Calculated properties

compound, symmetry, theory, volume at 300 K with vibrations by r2SCAN [Å³ per atom]
triclinic Y7ZrW4N16, P-1, "r²SCAN, at 300 K with vibrations", 15.31
trigonal Be3PoTe2, P3m1, "r²SCAN+rVV10, at 300 K with vibrations", 23.51